DFT results

When Sc$_8$Pd$_2$Pt (C2/m) is calculated with r²SCAN, the 3d-projected electron count per Sc site in the occupied bands is 1.8, the occupied Sc 3d band centre relative to E$_F$ is -1.45 eV, the 4d-projected electron count per Pd site in the occupied bands is 9.2, the occupied Pd 4d band centre relative to E$_F$ is -3.66 eV, the 5d-projected electron count per Pt site in the occupied bands is 8.9 and the occupied Pt 5d band centre relative to E$_F$ is -4.03 eV.

We ran HSE06 on HfNbP$_2$ (R3m) and found that its computed band gap is 0.00 eV.